Task: estimate the PBEsol+DMFT result for Hf4TaNbSe6Te6 (space group P1).
Answer: electronic specific-heat coefficient γ 25.74 mJ/(mol K²)

Task: estimate the PBEsol+DMFT result for PtRu2 (space group R32, no. 155).
Answer: electronic specific-heat coefficient γ 10.590 mJ/(mol K²)